DFT results

- amorphous Sn54In46 oxide: r2SCAN+rVV10 (remark: a learned potential made the glass) harmonic c<sub>V</sub> at 500 K 0.428 J g⁻¹ K⁻¹, harmonic c<sub>V</sub> at 600 K 0.441 J g⁻¹ K⁻¹
- glassy Hf<sub>0.54</sub>Sc<sub>0.25</sub>La<sub>0.21</sub>O<sub>x</sub>: r2SCAN+rVV10 (remark: a learned potential made the glass) harmonic c<sub>V</sub> at 500 K 0.378 J g⁻¹ K⁻¹, harmonic c<sub>V</sub> at 600 K 0.389 J g⁻¹ K⁻¹
- glassy Te<sub>0.55</sub>Sb<sub>0.32</sub>Se<sub>0.13</sub>: r2SCAN+rVV10 (remark: a learned potential made the glass) harmonic c<sub>V</sub> at 100 K 0.175 J g⁻¹ K⁻¹, harmonic c<sub>V</sub> at 150 K 0.192 J g⁻¹ K⁻¹, harmonic c<sub>V</sub> at 200 K 0.199 J g⁻¹ K⁻¹, harmonic c<sub>V</sub> at 250 K 0.203 J g⁻¹ K⁻¹, harmonic c<sub>V</sub> at 300 K 0.204 J g⁻¹ K⁻¹, harmonic c<sub>V</sub> at 400 K 0.206 J g⁻¹ K⁻¹
- glassy BNH (atomic ratio B:N:H = 55:23:22, 2.413 g/cm3): r2SCAN+rVV10 (remark: a learned potential made the glass) harmonic c<sub>V</sub> at 100 K 0.139 J g⁻¹ K⁻¹, harmonic c<sub>V</sub> at 150 K 0.326 J g⁻¹ K⁻¹, harmonic c<sub>V</sub> at 200 K 0.547 J g⁻¹ K⁻¹, harmonic c<sub>V</sub> at 250 K 0.775 J g⁻¹ K⁻¹, harmonic c<sub>V</sub> at 300 K 0.991 J g⁻¹ K⁻¹, harmonic c<sub>V</sub> at 400 K 1.36 J g⁻¹ K⁻¹